When the niobium vanadium antimonide Nb$_3$V$_8$Sb in No. 156 is calculated with r2SCAN, the interband ε2 (0.5 eV) is 103, the interband ε2 (0.75 eV) is 62, the interband ε2 (1 eV) is 55, the interband ε2 (1.25 eV) is 47, the interband ε2 (1.5 eV) is 38 and the interband ε2 (2 eV) is 32.
When CaYbC2Br in P-1 is calculated with r2SCAN, the formation energy is -0.87 eV/atom.
When the manganese cobalt germanide Mn$_3$Co$_2$Ge$_5$ in No. 11 is calculated with r2SCAN, the calculated band gap is 0.00 eV.
We ran r2SCAN on intermetallic Cu$_3$In in No. 139 and found that its calculated band gap is 0.00 eV.
When V16Zn5Ga3C6 in P-6m2 is calculated with r2SCAN (remark: the magnetic order is undecided), the net magnetic moment is 0.01 μB/atom.
We ran HSE06 on Ce2W3O12 in C2/c and found that its calculated band gap is 3.07 eV.
We ran HSE06+D3 on alpha-V2O5 in Pmmn and found that its mean lattice thermal conductivity with one isotope of each element at 300 K by the Boltzmann equation in HSE06 is 6.54 W/(m K).
When crystalline Hf$_3$ScC$_4$ on a-HfSiO$_4$, interfacial oxygen 4.5 nm⁻² is calculated with r2SCAN with HSE06 band edges (remark: a learned potential made the glass; doubtful), the hole barrier is 4.858 eV.
We ran r2SCAN+rVV10 on intermetallic La$_6$FeBi$_2$ in No. 225 and found that its net magnetic moment is 0.00 μB/atom.
We ran MACE-MPA-0 (machine-learned potential) on the strontium tin hafnium oxide SrSnHf$_2$O$_6$ in No. 146 and found that its formation energy is -3.07 eV/atom.
We ran PBEsol on the gadolinium aluminum telluride GdAlTe$_2$ in No. 1 and found that its net magnetic moment is 1.75 μB/atom.
When the barium palladium nickel antimonide Ba$_2$PdNiSb$_2$ in No. 187 (-1.2% biaxial strain in the (0001) plane) is calculated with MACE-MPA-0 (machine-learned potential), the volume is 28.9 Å³/atom.
We ran r2SCAN on Ba$_3$In$_2$P$_4$O$_{16}$ in No. 14 and found that its highest polar longitudinal frequency is 1131 cm-1.
We ran r2SCAN on intermetallic CeAuZn in No. 62 and found that its elastic constant (C44) is 35.7 GPa, its elastic constant (C55) is 17.6 GPa and its elastic constant (C66) is 21.5 GPa.
We ran PBEsol on PbMg4S3Se2 in C2/m and found that its mean electronic relative permittivity is 7.682 and its long-wavelength refractive index (mean over directions) is 2.772.
We ran r2SCAN on amorphous In0.6La0.4O1.5 on GaN (remark: a learned potential made the glass) and found that its insulator density is 6.396 g/cm³ and its insulator's optical permittivity is 4.188.
We ran HSE06 on a vanadium substitutional on yttrium in hexagonal Y$_2$O$_3$ in No. 164 and found that its transition level above valence band (+2/+1) is 1.82 eV, its transition level below conduction band (+2/+1) is 3.93 eV, its transition level above valence band (+1/0) is 2.49 eV, its transition level below conduction band (+1/0) is 3.26 eV, its transition level above valence band (0/-1) is 4.35 eV and its transition level below conduction band (0/-1) is 1.39 eV.
We ran r2SCAN + SOC on YMgFe4 in F-43m and found that its orbital moments (spins along a, Y) is -0.004 μB and its orbital moments (spins along a, Fe) is 0.041 μB.
When Bi3Ta12MoO36 in P1 is calculated with r2SCAN, the shear modulus is 74 GPa and the Young's modulus is 176 GPa.
When Nd3MnAlS7 in P63 is calculated with r2SCAN, the rms displacement along one axis at 0 K (Nd) is 0.037 Å, the rms displacement along one axis at 0 K (Mn) is 0.049 Å, the rms displacement along one axis at 0 K (Al) is 0.051 Å and the rms displacement along one axis at 0 K (S) is 0.052 Å.
When intermetallic Ti$_2$Rh$_4$Zn$_3$ in No. 164 is calculated with r2SCAN, the bulk modulus is 189 GPa.
We ran r2SCAN on PtCuPS$_2$ in No. 36 (at 600 K) and found that its frequency below which heat is carried (50%) is 52 cm-1 and its frequency below which heat is carried (90%) is 110 cm-1.
We ran r2SCAN on layered RhLiO$_2$ and found that its shear modulus is 57 GPa and its Young's modulus is 151 GPa.
We ran r2SCAN+rVV10 on Ag$_2$BaSiSe$_4$ in No. 121 and found that its mean Bader charge (Ag) is 0.31 e, its mean Bader charge (Ba) is 1.49 e, its mean Bader charge (Si) is 2.25 e and its mean Bader charge (Se) is -1.09 e.